We ran r2SCAN+U on LiCrF4 (P3) (remark: the magnetic order is undecided) and found that its total magnetic moment is 1.00 μB/formula unit.
We ran r²SCAN on TmAgSe<sub>2</sub> (P-3m1) (remark: 4f moments left out) and found that its total spin moment per formula unit is 0.00 μB.
When CaBe2N2 (I4/mcm) is calculated with r²SCAN, the net magnetic moment is 0.00 μB/formula unit.
When Cs<sub>2</sub>MnBr<sub>6</sub> (Fm-3m) is calculated with HISS (remark: other calculations of this phase find no net moment), the magnetic moment is 3.00 μB/formula unit.
When C<sub>20</sub>H<sub>32</sub>MnN<sub>6</sub>O<sub>12</sub> (P-1) is calculated with r2SCAN+rVV10, the net moment is 5.00 μB/formula unit.
We ran r²SCAN on GdMg2Rh (Cmcm) (remark: the magnetic order is undecided) and found that its net magnetic moment is 0.00 μB per formula unit.
When B2 TiCo (Pm-3m) is calculated with MGGAC, the total spin moment is 0.91 μB/formula unit.
When Li<sub>2</sub>Ba<sub>3</sub>V<sub>4</sub>O<sub>13</sub> (I4/mmm) is calculated with PBE+U (remark: another spin order may be lower), the magnetic moment is 2.00 μB per formula unit.